Computed values

C16H16O6 in P-1 by r2SCAN+rVV10 → formation enthalpy -0.31 eV atom⁻¹
Ca2PbHfSi2O10 in P-1 by r2SCAN → formation enthalpy -2.94 eV atom⁻¹
ordered CuGaS1.5Te0.5 in C2 by HSE06 → formation enthalpy -0.61 eV atom⁻¹
Ba12Lu22AgScO48 in Pm by r2SCAN → formation enthalpy -3.41 eV atom⁻¹
Ba2Cu2O3 in C2/m by r2SCAN → formation enthalpy -1.83 eV atom⁻¹
ordered Cd0.5Zn0.5S0.625Se0.375 in P3m1 by LDA (remark: doubtful: it includes the strain energy of another functional's geometry) → formation enthalpy -0.66 eV atom⁻¹
Ti3Fe4As4 in Pm by r2SCAN → formation enthalpy -0.56 eV atom⁻¹
Se2O in C2 by optPBE-vdW (remark: doubtful: it relaxed to a cell whose proportions differ from the given one's by over 8%) → formation enthalpy -0.21 eV atom⁻¹
Ba2AsTaO6 in Fm-3m by OFR2 → formation enthalpy -2.58 eV atom⁻¹
PtCu2Zn in I-4m2 by r2SCAN → formation enthalpy -0.31 eV atom⁻¹
Sc4AgIn3 in P4/mmm by r2SCAN → formation enthalpy -0.47 eV atom⁻¹
CuBeGaSe3 in Cm by r2SCAN+rVV10 → formation enthalpy -0.66 eV atom⁻¹
NaLiTiF6 in P312 by PBEsol → formation enthalpy -3.21 eV atom⁻¹
ordered TaGe0.5Si1.5 in Cm by PBEsol → formation enthalpy -0.44 eV atom⁻¹
YFe2Al10 in Cmcm by r2SCAN → formation enthalpy -0.30 eV atom⁻¹
Ca2PbBiO6 in R3 by HSE06 (remark: doubtful: it includes the strain energy of another functional's geometry) → formation enthalpy -1.77 eV atom⁻¹